dimanganese phosphide (No. 194) was studied in HISS, where its lowest ω_opt(Γ) (< 0 if imaginary) equals 106.8 cm⁻¹.
Cl1 I1 In1 Rb1 (No. 160) was studied in r2SCAN + spin-orbit coupling, where its spin splitting of the valence band equals 180 meV and its conduction band spin-splitting energy equals 0.00 meV.
Within r2SCAN, LaPd2In (P63/mmc) is found to have a phonon-limited electrical resistivity at 300 K in the lowest-resistivity direction of 15.96 μΩ·cm.
Fe4 Pd1 Zr1 (No. 216) was studied in r2SCAN, where its net magnetic moment μ equals 1.60 Bohr magnetons per atom.
Within r2SCAN, dicopper trioxide (No. 43) is found to have an elastic modulus c11 of 270 GPa, an elastic modulus c12 of 81.3 GPa, an elastic modulus c13 of 80.0 GPa, an elastic modulus c22 of 277 GPa, an elastic modulus c23 of 125 GPa and an elastic modulus c33 of 106 GPa.
Cr1 Ge1 V2 (No. 131) was studied in r2SCAN, where its electronic DOS at the Fermi energy equals 0.53 per eV per atom.
Within r2SCAN, Cu1 O8 P2 Zn2 (No. 2) is found to have a band-gap shift per unit pressure of 15.8 meV/GPa, a calculated volumetric deformation potential of the energy gap of -1.45 eV, a calculated dE_g^dir/d ln V of -1.33 eV, a d(log moment)/d(log volume) of 0.02 and a K of 91.8 GPa.
ordered Sr₀.₅Ca₀.₅AuGa (No. 164) (under uniaxial strain of -0.75% in the [11̄00] direction) was studied in r2SCAN, where its unit-cell edge length a equals 4.551 Å, its c-axis length equals 7.693 Å, its ρ equals 7.918 g/cm3, its average nearest-neighbor distance equals 2.834 Å, its minimum first-shell coordination distance d_min of Au equals 2.623 Å and its maximum distance from Au to its first-shell neighbors equals 2.639 Å.